Simulation summary

Task: estimate the PET-OMAD-S (machine-learned potential) result for orthorhombic HgCd3Te4 (space group #25).
Answer: volume of the conventional unit cell 274.8 Å³, number of formula units Z 1 and volume per atom 34.35 Å³

Task: estimate the PET-OMAD-S (machine-learned potential) result for CuSbS2 (space group Amm2).
Answer: unit cell volume (8 atoms) 147.5 Å³ and volume per atom 18.44 Å³

Q: What does r2SCAN meta-GGA give for orthorhombic HfAsSe (space group #71)?
A: The unit cell volume (Z = 4) is 241.4 Å³.

Q: What does HSE06 hybrid DFT give for Ta5Re (space group P4/mmm)?
A: The cell volume (6 atoms) is 104.2 Å³ and the volume per atom is 17.37 Å³.

Q: What does r2SCAN meta-GGA give for cubic MgPtAs (space group #216)?
A: The unit cell volume is 222.5 Å³ and the number of formula units Z is 4.

Q: What does r2SCAN meta-GGA give for monoclinic Sr4RhTi3O12 (space group #12)?
A: The cell volume (Z = 2) is 477.2 Å³ and the volume per atom is 11.93 Å³.

Task: estimate the WC result for tetragonal Zr4GaSi (space group #97).
Answer: unit-cell volume (Z = 2) 232.4 Å³ and volume per atom 19.36 Å³

Task: estimate the r2SCAN meta-GGA result for K3VO3S (space group P21/m).
Answer: cell volume V (Z = 2) 330.7 Å³

Task: estimate the DFT (PBE) result for monoclinic YInGaP3 (space group #12).
Answer: unit cell volume 504.1 Å³, number of formula units Z 4 and volume per atom 21.00 Å³

Q: What does PET-MAD-S 1.6 (machine-learned potential) give for trigonal In2Ga3AlSb6 (space group #156)?
A: The volume of the unit cell (Z = 1) is 372.0 Å³.

Task: estimate the MACE-MPA-0 (machine-learned potential) result for tetragonal TiVO4 (space group #119).
Answer: unit cell volume 139.5 Å³, number of formula units Z 2 and volume per atom 11.62 Å³

Q: What does DFT (PBEsol) give for trigonal Sc3InGa2N6 (space group #156)?
A: The unit cell volume (Z = 1) is 160.9 Å³ and the volume per atom is 13.40 Å³.

Q: What does PET-OMat-S (machine-learned potential) give for kotulskite (palladium monotelluride)?
A: The volume of the unit cell (4 atoms) is 88.16 Å³.

Task: estimate the DFT-LDA result for cubic Co3AlB (space group #221) (remark: doubtful).
Answer: unit cell volume (5 atoms) 50.42 Å³

Task: estimate the PET-OMat-S (machine-learned potential) result for monoclinic Y3ScGeBiSe2 (space group #6).
Answer: unit cell volume 205.3 Å³ and number of formula units Z 1

Q: What does r²SCANh give for monoclinic Mg3WO6 (space group #14)?
A: The volume of the unit cell is 202.4 Å³, the number of formula units Z is 2 and the volume per atom is 10.12 Å³.

Task: estimate the DFT (PBEsol) result for orthorhombic LaPtGe2 (space group #63).
Answer: unit cell volume (Z = 4) 330.8 Å³ and volume per atom 20.67 Å³

Q: What does r2SCAN meta-GGA give for hexagonal cesium magnesium iodide (space group #194)?
A: The cell volume V is 419.8 Å³ and the number of atoms in the cell is 10.

Task: estimate the r2SCAN meta-GGA result for orthorhombic Sc2MoO5 (space group #58).
Answer: volume of the unit cell (32 atoms) 406.7 Å³

Q: What does EAM (force field) give for tetragonal TiNi15Al4 (space group #123)?
A: The conventional cell volume (20 atoms) is 242.7 Å³.

Task: estimate the r2SCAN meta-GGA result for orthorhombic LiMgIn (space group #63).
Answer: unit cell volume (Z = 4) 248.6 Å³ and volume per atom 20.72 Å³

Q: What does r2SCAN meta-GGA give for La2Ir12P7 (space group P-6)?
A: The unit cell volume is 321.1 Å³, the number of atoms in the cell is 21 and the volume per atom is 15.29 Å³.

Task: estimate the PBE0 result for scheelite-type zirconium germanate.
Answer: unit cell volume 249.4 Å³, number of formula units Z 4 and volume per atom 10.39 Å³

Task: estimate the DFT (PBEsol) result for rhombohedral CsNaSn2Cl6 (space group #146).
Answer: conventional cell volume (hexagonal axes, 30 atoms) 939.8 Å³

Q: What does r²SCAN+rVV10 give for orthorhombic Na3AlP2 (space group #72)?
A: The cell volume is 528.0 Å³ and the number of atoms in the cell is 24.

Q: What does r2SCAN meta-GGA give for tetragonal HgMgSeTe (space group #115)?
A: The volume of the unit cell is 248.4 Å³ and the number of atoms in the cell is 8.

Q: What does r2SCAN meta-GGA give for hexagonal Ru2B3 (space group #194)?
A: The unit cell volume is 93.60 Å³ and the number of atoms in the cell is 10.

Q: What does DFT (PBEsol) give for LaCu2Si2 (space group I4/mmm)?
A: The cell volume is 165.8 Å³, the number of atoms in the cell is 10 and the volume per atom is 16.58 Å³.

Task: estimate the MACE-MPA-0+D3(BJ) (machine-learned potential) result for monoclinic SnSiO4 (space group #4).
Answer: cell volume 177.1 Å³, number of formula units Z 2 and volume per atom 14.76 Å³

Task: estimate the optB86b-vdW result for half-Heusler TiIrSb (space group #216).
Answer: volume of the conventional unit cell (12 atoms) 231.5 Å³

Q: What does DFT (PBEsol) give for monoclinic Y4GaInN6 (space group #12)?
A: The conventional cell volume (24 atoms) is 319.7 Å³.

Q: What does MACE-MPA-0 (machine-learned potential) give for trigonal CaCu2Zn3O6 (space group #157)?
A: The volume of the conventional unit cell is 155.6 Å³ and the number of formula units Z is 1.